Compound	Symmetry	Case	Method	Remark	Result
Ag₃PO₄	Pmn2₁	p-type carriers	r²SCAN + spin-orbit coupling	The undoped crystal's own electrons and holes change the coefficient by 10 μV/K or more up to 10¹⁹ per cm³ at 600 K and up to 10²⁰ at 900 K, and the second set's often at heavier doping and lower temperature too. Those values, of which some even have their sign reversed, hang on the gap, and on giving electrons and holes the same relaxation time. r2SCAN usually makes a gap too narrow. HSE06 gives these bands a gap of 1.85 eV	Seebeck coefficient at 900 K and a carrier concentration of 1e+18 cm⁻³ -318 μV K⁻¹; Seebeck coefficient at 900 K and a carrier concentration of 1e+19 cm⁻³ -131 μV K⁻¹; Seebeck coefficient at 900 K and a carrier concentration of 1e+20 cm⁻³ 418 μV K⁻¹; Seebeck coefficient at 900 K and a carrier concentration of 1e+21 cm⁻³ 253 μV K⁻¹
HgCuAgGeS₄	I-4	p-type carriers	HSE06 + spin-orbit coupling	-	Seebeck coefficient at 900 K and a carrier concentration of 1e+18 cm⁻³ 706 μV K⁻¹; Seebeck coefficient at 900 K and a carrier concentration of 1e+19 cm⁻³ 552 μV K⁻¹; Seebeck coefficient at 900 K and a carrier concentration of 1e+20 cm⁻³ 356 μV K⁻¹; Seebeck coefficient at 900 K and a carrier concentration of 1e+21 cm⁻³ 173 μV K⁻¹
AgIn(SO4)2	C2/m	electrons	r²SCAN + spin-orbit coupling	-	Seebeck coefficient at 900 K and a carrier concentration of 1e+18 cm⁻³ -547 μV K⁻¹; Seebeck coefficient at 900 K and a carrier concentration of 1e+19 cm⁻³ -350 μV K⁻¹; Seebeck coefficient at 900 K and a carrier concentration of 1e+20 cm⁻³ -166 μV K⁻¹
Cu₂B₂SeS₃	C2	CB electrons	HSE06 + spin-orbit coupling	-	Seebeck coefficient at 900 K and a carrier concentration of 1e+18 cm⁻³ -570 μV K⁻¹; Seebeck coefficient at 900 K and a carrier concentration of 1e+19 cm⁻³ -375 μV K⁻¹; Seebeck coefficient at 900 K and a carrier concentration of 1e+20 cm⁻³ -205 μV K⁻¹; Seebeck coefficient at 900 K and a carrier concentration of 1e+21 cm⁻³ -88 μV K⁻¹
PbCuHo	P6₃mc	p-type carriers	r²SCAN + spin-orbit coupling	The undoped crystal's own electrons and holes change the coefficient by 10 μV/K or more up to 10²⁰ per cm³ at 300 K, up to 10²⁰ at 600 K and up to 10²¹ at 900 K, and the second set's often at heavier doping and lower temperature too. Those values, of which some even have their sign reversed, hang on the overlap, and on giving electrons and holes the same relaxation time. r2SCAN can close a real gap. In the DFT code and without spin-orbit coupling, HSE06 gives these bands no gap	Seebeck coefficient at 900 K and a carrier concentration of 1e+18 cm⁻³ -34 μV K⁻¹; Seebeck coefficient at 900 K and a carrier concentration of 1e+19 cm⁻³ -34 μV K⁻¹; Seebeck coefficient at 900 K and a carrier concentration of 1e+20 cm⁻³ -32 μV K⁻¹; Seebeck coefficient at 900 K and a carrier concentration of 1e+21 cm⁻³ 10 μV K⁻¹
PtSrSi	P2₁3	p-type carriers	HSE06 + spin-orbit coupling	-	Seebeck coefficient at 900 K and a carrier concentration of 1e+18 cm⁻³ 20 μV K⁻¹; Seebeck coefficient at 900 K and a carrier concentration of 1e+19 cm⁻³ 20 μV K⁻¹; Seebeck coefficient at 900 K and a carrier concentration of 1e+20 cm⁻³ 20 μV K⁻¹; Seebeck coefficient at 900 K and a carrier concentration of 1e+21 cm⁻³ 21 μV K⁻¹
1T-HfSe2	P-3m1	electrons	HSE06 + spin-orbit coupling	-	Seebeck coefficient at 900 K and a carrier concentration of 1e+18 cm⁻³ -548 μV K⁻¹; Seebeck coefficient at 900 K and a carrier concentration of 1e+19 cm⁻³ -532 μV K⁻¹; Seebeck coefficient at 900 K and a carrier concentration of 1e+20 cm⁻³ -339 μV K⁻¹; Seebeck coefficient at 900 K and a carrier concentration of 1e+21 cm⁻³ -154 μV K⁻¹
AuK₅P₂	P6₃/mmc	CB electrons	r²SCAN + spin-orbit coupling	The undoped crystal's own electrons and holes change the coefficient by 10 μV/K or more up to 10¹⁸ per cm³ at 900 K, and the second set's often at heavier doping and lower temperature too. Those values hang on the gap, and on giving electrons and holes the same relaxation time. r2SCAN usually makes a gap too narrow. HSE06 gives these bands a gap of 1.23 eV	Seebeck coefficient at 900 K and a carrier concentration of 1e+18 cm⁻³ -450 μV K⁻¹; Seebeck coefficient at 900 K and a carrier concentration of 1e+19 cm⁻³ -317 μV K⁻¹; Seebeck coefficient at 900 K and a carrier concentration of 1e+20 cm⁻³ -148 μV K⁻¹
kalsilite (AlKSiO₄)	P6₃	CB electrons	r²SCAN + spin-orbit coupling	-	Seebeck coefficient at 900 K and a carrier concentration of 1e+18 cm⁻³ -548 μV K⁻¹; Seebeck coefficient at 900 K and a carrier concentration of 1e+19 cm⁻³ -351 μV K⁻¹; Seebeck coefficient at 900 K and a carrier concentration of 1e+20 cm⁻³ -167 μV K⁻¹
Ba2NdBiO6	C2/m	electrons	HSE06 hybrid DFT	-	Seebeck coefficient at 900 K and a carrier concentration of 1e+18 cm⁻³ -587 μV K⁻¹; Seebeck coefficient at 900 K and a carrier concentration of 1e+19 cm⁻³ -392 μV K⁻¹; Seebeck coefficient at 900 K and a carrier concentration of 1e+20 cm⁻³ -218 μV K⁻¹; Seebeck coefficient at 900 K and a carrier concentration of 1e+21 cm⁻³ -92 μV K⁻¹
HfSn2F8	C2/m	holes	r²SCAN + spin-orbit coupling	-	Seebeck coefficient at 900 K and a carrier concentration of 1e+18 cm⁻³ 756 μV K⁻¹; Seebeck coefficient at 900 K and a carrier concentration of 1e+19 cm⁻³ 558 μV K⁻¹; Seebeck coefficient at 900 K and a carrier concentration of 1e+20 cm⁻³ 361 μV K⁻¹; Seebeck coefficient at 900 K and a carrier concentration of 1e+21 cm⁻³ 174 μV K⁻¹
Cu₂SrGeSe₄	Ama2	p-type carriers	r²SCAN + spin-orbit coupling	The undoped crystal's own electrons and holes change the coefficient by 10 μV/K or more up to 10¹⁹ per cm³ at 900 K, and the second set's often at heavier doping and lower temperature too. Those values hang on the gap, and on giving electrons and holes the same relaxation time. r2SCAN usually makes a gap too narrow. HSE06 gives these bands a gap of 1.70 eV	Seebeck coefficient at 900 K and a carrier concentration of 1e+18 cm⁻³ 218 μV K⁻¹; Seebeck coefficient at 900 K and a carrier concentration of 1e+19 cm⁻³ 500 μV K⁻¹; Seebeck coefficient at 900 K and a carrier concentration of 1e+20 cm⁻³ 317 μV K⁻¹; Seebeck coefficient at 900 K and a carrier concentration of 1e+21 cm⁻³ 138 μV K⁻¹